First-principles data

According to r2SCAN+SOC, p-type carriers in HfMg2O4 [Fd-3m] has a Seebeck coefficient at 600 K (doping 1e+18 per cm³) of 832 μV/K, a Seebeck coefficient at 600 K (doping 1e+19 per cm³) of 633 μV/K, a Seebeck coefficient at 600 K (doping 1e+20 per cm³) of 435 μV/K and a Seebeck coefficient at 600 K (doping 1e+21 per cm³) of 238 μV/K.

According to r2SCAN+rVV10, TiN(001) on La2SiO5(−101) (X1 oxyorthosilicate structure) (remark: this method failed a lab check: a work of adhesion's change between two substrates) has a work of separation of 1.09 J/m², a work of adhesion (at most twice the metal's surface energy) of 1.09 J/m² and a contact angle of 113 degrees.